crystal  symmetry  system  method  result
Fe2InI8  Cm  -  HSE06  largest absolute integrated magnetization in any Fe atomic sphere 3.85 Bohr magnetons; largest absolute integrated magnetization in any I atomic sphere 0.16 Bohr magnetons
Y4CoGa3  Pmm2  neutral cobalt-on-gallium antisite defect (CoGa) (site 2 of 3), calculated in a cell of 32 atoms  HSE06  DOS near EF (about ±0.4 eV) 0.734 states/eV per atom